Simulation summary

Crystal & Symmetry & System & Functional & net magnetic moment μ [Bohr magnetons per atom] \\
\hline
Al2IrCrO8 & #65 & keeping the Sc2IrCrO8 lattice & HSE06 & 0.2 \\